Computed values

r²SCAN+rVV10 run on Ag2ZnSnTe4 (I-4), at 300 K finished: size of cubic forces relative to harmonic forces in per cent for classical thermal motion = 24, percentage of the inverse lifetime of heat-carrying phonons due to four-phonon collisions = 29, Wigner coherence term as a percentage of total κL = 6
DFT (r2SCAN) run on DySCl (P21/c), at 600 K finished: size of cubic forces relative to harmonic forces in per cent for classical thermal motion = 25, percentage of the inverse lifetime of heat-carrying phonons due to four-phonon collisions = 17, Wigner coherence term as a percentage of total κL = 17